Simulation summary

Crystal  Space group  Functional  Result
Sr₃Zn₂In  P4/mmm  r²SCAN  field gradient Vzz (Zn) 1.29 ×10²¹ V/m²; field gradient's asymmetry (Zn) 0.00; quadrupole coupling size (Zn) 3.82 MHz; highest NQR line (Zn) 1.15 MHz; field gradient Vzz (In) -7.10 ×10²¹ V/m²; field gradient's asymmetry (In) 0.00
Li₂TlScCl₆  R-3  r2SCAN+rVV10  field gradient Vzz (Sc) 0.35 ×10²¹ V/m²; field gradient's asymmetry (Sc) 0.00; quadrupole coupling size (Sc) 1.84 MHz; highest NQR line (Sc) 0.394 MHz; field gradient Vzz (Cl) 4.17 ×10²¹ V/m²; field gradient's asymmetry (Cl) 0.25
Gd₆RhCl₁₀  P-1  r2SCAN+rVV10  field gradient Vzz (Rh) 17.8 ×10²¹ V/m²; field gradient's asymmetry (Rh) 0.56
CaLaAgFeO6  Pc  r2SCAN+U  field gradient Vzz (Ag) -10.8 ×10²¹ V/m²; field gradient's asymmetry (Ag) 0.21; field gradient Vzz (Ca) -2.01 ×10²¹ V/m²; field gradient's asymmetry (Ca) 0.34; quadrupole coupling size (Ca) 1.98 MHz; highest NQR line (Ca) 0.419 MHz
FeCo4  R-3m  r²SCAN  field gradient Vzz (Fe) -0.88 ×10²¹ V/m²; field gradient's asymmetry (Fe) 0.00
CsPuIrO₆  C2/m  r2SCAN+U  field gradient Vzz (Cs) -0.39 ×10²¹ V/m²; quadrupole coupling size (Cs) 0.032 MHz; highest NQR line (Cs) 0.007 MHz
Th₂TiN₄  Cmce  r²SCAN  field gradient Vzz (Th) -36.4 ×10²¹ V/m²; field gradient's asymmetry (Th) 0.12; quadrupole coupling size (Th) 2741 MHz; highest NQR line (Th) 820 MHz; field gradient Vzz (Ti) 8.46 ×10²¹ V/m²; field gradient's asymmetry (Ti) 0.09
La5RhAg2  Pnma  r²SCAN  field gradient Vzz (Rh) -11.0 ×10²¹ V/m²; field gradient's asymmetry (Rh) 0.49; field gradient Vzz (Ag) 3.79 ×10²¹ V/m²; field gradient's asymmetry (Ag) 0.80
Au₄BrCl₃  Cmm2  r2SCAN+rVV10  field gradient Vzz (Br) -41.1 ×10²¹ V/m²; field gradient's asymmetry (Br) 0.62; quadrupole coupling size (Br) 307 MHz; highest NQR line (Br) 163 MHz
BaAu₂Ge  I-4m2  r²SCAN  field gradient Vzz (Ba) -2.99 ×10²¹ V/m²; field gradient's asymmetry (Ba) 0.00; quadrupole coupling size (Ba) 17.1 MHz; highest NQR line (Ba) 8.53 MHz; field gradient's asymmetry (Ge) 0.00
Pd₅Au₆Bi  Immm  r²SCAN  field gradient Vzz (Bi) 42.1 ×10²¹ V/m²; field gradient's asymmetry (Bi) 0.08; quadrupole coupling size (Bi) 429 MHz; highest NQR line (Bi) 71.5 MHz
Ac₂CoScO₆  C2/m  r2SCAN+U  field gradient Vzz (Co) -0.172 ×10²¹ V/m²; field gradient's asymmetry (Co) 0.65; quadrupole coupling size (Co) 1.74 MHz; highest NQR line (Co) 0.357 MHz; field gradient Vzz (Sc) 0.27 ×10²¹ V/m²; field gradient's asymmetry (Sc) 0.50